With r2SCAN+rVV10, we obtain for orthorhombic indium monosulfide a conventional cell volume (Z = 4) of 189.3 Å³. Calculations on Mg3ZnO4 [Imm2] with rigid-ion Morse (force field) yield a conventional cell volume of 178.5 Å³ and a number of atoms in the cell of 16. With r²SCAN, we obtain for orthorhombic Y6CrGe [Pmc21] a conventional cell volume of 469.0 Å³ and a number of atoms in the cell of 16. With PBEsol, we obtain for trigonal GaAl2P3 [P3m1] a conventional cell volume (6 atoms) of 122.1 Å³. Calculations on Mo2GeSi3 [C2] with MACE-MPA-0 (machine-learned potential) yield a conventional cell volume of 167.3 Å³ and a number of formula units Z of 2. Calculations on cubic beryllium fluoride [Fm-3m] with r²SCAN yield a conventional cell volume of 92.26 Å³, a number of atoms in the cell of 12 and a volume per atom of 7.689 Å³. With LDA, we obtain for trigonal ordered Zn0.5Hg0.5S [P3m1] a conventional cell volume (8 atoms) of 172.5 Å³ and a volume per atom of 21.56 Å³. Calculations on cubic PtCu3 [Pm-3m] with PBE yield a conventional cell volume (Z = 1) of 51.62 Å³. Calculations on HgSO4 [F-43m] with r²SCAN yield a conventional cell volume of 599.5 Å³ and a number of atoms in the cell of 24. Calculations on monoclinic Y2CoSi2 [C2/m] with r²SCAN yield a conventional cell volume (20 atoms) of 377.8 Å³. With r²SCAN, we obtain for AuInSe2 [R-3m] a conventional cell volume (hexagonal axes, 12 atoms) of 266.3 Å³. With LDA, we obtain for In5AlSb3As3 [P3m1] a conventional cell volume of 352.6 Å³ and a number of atoms in the cell of 12.